Calculated properties

| crystal | symmetry | system | method | (+/0) CTL above the VBM [eV] | (+/0) CTL below the CBM [eV] | (0/-) CTL above the VBM [eV] | (0/-) CTL below the CBM [eV] |
|---|---|---|---|---|---|---|---|
| Cu2SrO2 | I4_1/amd, #141 | point defect N(O) | DFT-HSE06 | 0.24 | 2.95 | 1.14 | 2.05 |